Computed values

According to DFT-r2SCAN, K2Nb2Si3O12 (P-6) has a volume of the unit cell (Z = 1) of 303.8 Å³.
At the PET-MAD-S 1.6 (machine-learned potential) level, monoclinic Ru3Al2Si (P2/m) shows a volume of the unit cell (6 atoms) of 77.31 Å³ and a volume per atom of 12.89 Å³.